Computed values

Task: estimate the r2SCAN+rVV10 result for NaEu2Se3 (Immm).
Answer: 450 nm reflectance 20 %, 550 nm reflectance 19 %, 633 nm reflectance 19 % and 650 nm reflectance 19 %

Task: estimate the r2SCAN+rVV10 result for Sr3AsI3 (P21/m).
Answer: distance to the convex hull 13 meV/atom, crystal binding energy relative to isolated atoms 3.71 eV/atom, mass density 4.32 g/cm^3 and spin-orbit-corrected formation energy per atom -1.808 eV/atom

Task: estimate the PBEsol result for Au2In4Ni (R-3m).
Answer: lowest zone-centre optic mode frequency (negative when imaginary) 55.91 cm^-1

Q: What does r2SCAN give for CoRh7 (Fm-3m)?
A: The compression modulus is 268 GPa.

Task: estimate the r2SCAN result for Au4MnPd4 (I4/mmm).
Answer: per-atom electron population of the occupied Mn(3d) states 5.4, EF-referenced center of mass of the occupied Mn 3d partial DOS -3.27 eV, per-atom electron population of the occupied Pd(4d) states 9.4, EF-referenced center of mass of the occupied Pd 4d partial DOS -2.23 eV, per-atom electron population of the occupied Au(5d) states 9.7 and EF-referenced center of mass of the occupied Au 5d partial DOS -4.37 eV

Task: estimate the r2SCAN with HSE06 band edges result for an O vacancy in Ba2O5Y2 (C2/m) (site 2a at 0 0 0) (remark: further charges may be stable).
Answer: emission linewidth at room temperature for hole capture by the +1 charge state 0.59 eV

Task: estimate the r2SCAN result for Al5Rh6Si (Immm).
Answer: mean atoms-in-molecules (AIM) charge on Rh -1.86 e, mean atoms-in-molecules (AIM) charge on Al 2.09 e and mean atoms-in-molecules (AIM) charge on Si 0.69 e

Task: estimate the r2SCAN+rVV10 result for a Ni3P(110)/TiSi(110) junction.
Answer: W_sep 2.93 J m⁻², minimum distance across the interface d_min 2.23 Å and work function difference (Ni3P minus TiSi) 0.77 eV

Q: What does Boltzmann equation in PET-MAD, on a structure that the potential relaxed and DFT didn't give for Cl4Cs2Mg (I4/mmm) (temperature: 300)?
A: The mean LTC at room temperature (phonon Boltzmann equation, machine-learned force field) is 1.08 W/(m·K), the highest principal lattice thermal conductivity at room temperature from the Peierls–Boltzmann equation with a machine-learned force field is 1.29 W/(m·K), the lowest principal lattice thermal conductivity (LTC) at room temperature from a phonon BTE calculation with a machine learning potential (MLP) is 0.65 W/(m·K), the ratio of κL along the most conductive direction to that along the least conductive at room temperature (Boltzmann transport, ML interatomic potential) is 1.98, the κL,avg (300 K, isotopically pure, BTE, MLIP) is 1.09 W/(m·K) and the mean relative phonon linewidth at room temperature (BTE, machine-learning potential) is 6.15 %.

Task: estimate the HSE06 with spin–orbit coupling result for La2AgP2O (C2/m).
Answer: undoped σ/τ along the least conducting axis at room temperature 1.1e-05 ×10¹⁸ per Ω m s, undoped σ/τ along the least conducting axis at 600 K 0.0063 ×10¹⁸ per Ω m s and undoped σ/τ along the least conducting axis at 900 K 0.060 ×10¹⁸ per Ω m s

Task: estimate the r2SCAN+D3(BJ) result for ordered WSSe0.5Te0.5 (P3m1) (-2% biaxial strain in the (0001) plane).
Answer: cell volume per atom 19.5 Å^3/atom

Task: estimate the r2SCAN result for Co2Ge2Sr (I4/mmm).
Answer: PDOS(EF) of strontium 4d orbitals per eV per atom of Sr 0.16, PDOS(EF) of cobalt 3d orbitals per eV per atom of Co 0.38, PDOS(EF) of germanium 4s orbitals per eV per atom of Ge 0.031 and PDOS(EF) of germanium 4p orbitals per eV per atom of Ge 0.18